Within spin-polarised G0W0 from r2SCAN (with PBEsol+U's spin-orbit coupling added), ilmenite-type CoMnO₃ (start: r²SCAN) is found to have a G0W0 quasiparticle band gap including spin-orbit coupling (r2SCAN starting point) of 1.18 eV, a conduction band edge spin splitting (r2SCAN+G0W0 with SOC) of 0.34 eV and a position of the lowest empty d state relative to the CBM from r²SCAN-based G₀W₀ with spin-orbit coupling of 0.00 eV.
SrCrO2 in P4/mmm (start: r²SCAN) was studied in spin-polarised G0W0 from r2SCAN (with PBEsol+U's spin-orbit coupling added), where its G0W0 quasiparticle band gap including spin-orbit coupling (r2SCAN starting point) equals 1.08 eV, its conduction band edge spin splitting (r2SCAN+G0W0 with SOC) equals 0.00 eV and its position of the lowest empty d state relative to the CBM from r²SCAN-based G₀W₀ with spin-orbit coupling equals 0.47 eV.